| Compound | Symmetry | Functional | Longitudinal sound speed of a polycrystal [km/s] | Shear sound speed of a polycrystal [km/s] | Debye temperature from the elastic constants [K] |
|---|---|---|---|---|---|
| Mg2FeGaAl2O8 | Imm2 | r2SCAN+U, from the elastic constants | 8.86 | 4.92 | 758 |
| Cu2Pd3O5 | Cccm | r2SCAN+U, from the elastic constants | 5.56 | 2.36 | 334 |
| ScGa3HO5 | C2/m | r2SCAN, from the elastic constants | 5.18 | 2.77 | 359 |
| PoSe2 | P-3m1 | r2SCAN+D3, from the elastic constants | 2.75 | 1.59 | 161 |